We ran GGA-PBEsol on La3ScAl5Ga6 in #22 and found that its cell volume V is 1224 Å³ and its number of atoms in the cell is 60. We ran r²SCAN on CsPb2F5 in #139 and found that its cell volume V is 309.8 Å³ and its number of atoms in the cell is 16. When RbCd2BO3Cl2 in #155 is calculated with HSE, the cell volume V (hexagonal axes, Z = 3) is 701.4 Å³. When NaLiCuAs in Ama2 is calculated with HSEsol, the cell volume V is 292.9 Å³, the number of atoms in the cell is 16 and the volume per atom is 18.31 Å³.